{"formula": "MnPd3Ag4", "sg": "Immm", "xc": "r²SCAN", "E_form [eV/atom]": -0.2}
{"formula": "monoclinic CsCu2ICl2", "sg": "No. 11", "xc": "HSE", "calculated smallest direct band-gap energy Eg,dir [eV]": 3.59, "calculated band gap including spin-orbit coupling [eV]": 3.52, "calculated SOC-corrected minimum direct gap [eV]": 3.52}
{"formula": "monoclinic AlNbO4", "case": "neutral Nb monovacancy, Nb-rich", "xc": "r²SCAN", "unrelaxed defect formation energy [eV]": 18.79, "change in total magnetic moment [μB]": 1}
{"formula": "tetragonal Zr2Cu2GeSiP2", "sg": "No. 115", "xc": "HSE03", "mean density of states in a window of roughly ±0.4 eV centred on EF [states/eV per atom]": 0.124}
{"formula": "trigonal MnHfSb2", "sg": "No. 164", "xc": "HSE", "mean atomic volume [Å^3/atom]": 24}
{"formula": "orthorhombic Y2Ni5Si4", "sg": "No. 69", "xc": "r²SCAN", "ħω_p [eV]": 3.70, "square root of the mean-square Fermi velocity [×10⁵ m/s]": 3.54, "ρ·λ [×10⁻¹⁶ Ω m²]": 13.1, "minimum plasma energy ħω_p [eV]": 3.40, "highest plasma frequency ωp in any direction [eV]": 4.03, "best-axis ρλ [×10⁻¹⁶ Ω m²]": 10.2}
{"formula": "rhombohedral CdTiO3", "xc": "HSE", "electronic dielectric constant": 4.74, "refraction index": 2.18, "optical anisotropy Δn": 0.149, "sub-bandgap reflectance": 0.137, "αel [Å³ per formula unit]": 7.83}
{"formula": "chalcopyrite MgSiP2", "sg": "I-42d", "case": "neutral Si vacancy, Si-rich", "xc": "r²SCAN", "remark": "ends as P on Si's site beside a vacancy of P", "formation energy E_f [eV]": 3.1}
{"formula": "orthorhombic MgNb2RuSe6", "sg": "No. 31", "xc": "r2SCAN+rVV10", "remark": "the magnetic order is undecided", "net spin moment [μB/atom]": 0.0}
{"formula": "hexagonal Ti4C2SbTe", "sg": "No. 187", "case": "on the lattice of Hf4C2SbTe", "xc": "HSE", "mean density of states in a window of roughly ±0.2 eV centred on EF [states/eV per atom]": 0.499}
{"formula": "monoclinic Ca2PaP3", "sg": "No. 12", "xc": "r²SCAN", "ΔE_hull [meV per atom]": 0.0, "atomisation energy per atom [eV/atom]": 4.93, "D_calc [g/cm3]": 4.62, "ΔEf with SOC [eV/atom]": -1.495}
{"formula": "rhombohedral ZnSe", "sg": "No. 160", "xc": "PET-MAD-S 1.6 (machine-learned potential)", "lowest zone-centre optic mode frequency (negative when imaginary) [cm-1]": 33.40}